DFT results

## B2 ScCd (space group Pm$\bar{3}$m)
PET-MAD-S 1.6 (machine-learned potential) results
volume of the unit cell: 44.08 Å³
number of atoms in the cell: 2

## ScZnGaO$_4$ (space group R3m)
MACE-MPA-0 (machine-learned potential) results
unit cell volume (hexagonal axes): 254.2 Å³
number of atoms in the cell: 21

## Zr$_2$TiS$_6$ (space group C2/m)
r²SCAN+rVV10 results
cell volume: 391.0 Å³
number of formula units Z: 2

## Ta$_4$MoC$_4$ (space group I4/m)
PBEsol results
volume of the conventional unit cell (18 atoms): 210.7 Å³

## rocksalt YSb
PW91 results
volume of the conventional unit cell: 238.5 Å³
number of formula units Z: 4

## ScBC$_2$ (space group Amm2)
r2SCAN results
unit-cell volume (8 atoms): 72.32 Å³

## Mo$_4$Ru$_5$Al (space group P4/mmm)
PET-OMat-S (machine-learned potential) results
cell volume (Z = 1): 145.7 Å³
volume per atom: 14.57 Å³

## Ag3Ga (space group Pm-3m)
LDA results
unit-cell volume (4 atoms): 63.17 Å³

## BiSbSeTe2 (space group R3m)
PBE+D3(BJ) results
cell volume V (hexagonal axes): 457.4 Å³
number of formula units Z: 3
volume per atom: 30.49 Å³

## Co$_3$Al$_4$ (space group R3m)
MEAM (force field) results
remark: doubtful: it relaxed to a cell whose proportions differ from the given one's by over 8%
volume of the unit cell (hexagonal axes, Z = 3): 285.6 Å³
volume per atom: 13.60 Å³

## B2PN (space group P3m1)
r2SCAN results
unit cell volume (4 atoms): 35.16 Å³

## SrTiPd$_2$Al (space group I$\bar{4}$m2)
LAK results
volume of the unit cell: 214.4 Å³
number of formula units Z: 2
volume per atom: 21.44 Å³